First-principles data

GaCl3 in C2/m; rVV10; volume of the conventional unit cell (16 atoms) 454.1 Å³; volume per atom 28.38 Å³